DFT results

ordered In0.4Al0.6N (space group R3m, no. 160) by HSE06 → theoretical VBM–CBM gap 2.1 eV